## B2 rhodium aluminide (Pm-3m, No. 221), -2% (110) biaxial strain
PBEsol results
V/N: 12.9 Å3/atom

## IrCoCaGe2 (I-4m2, No. 119)
r2SCAN results
V/N: 17.1 Å3/atom

## Pb2SeTe (Pmm2, No. 25), +2.4% [010] uniaxial strain
GFN1-xTB (tight binding) results
V/N: 29.5 Å3/atom

## NpPbNaCl6 (P-31c, No. 163)
r2SCAN+rVV10 results
V/N: 29.4 Å3/atom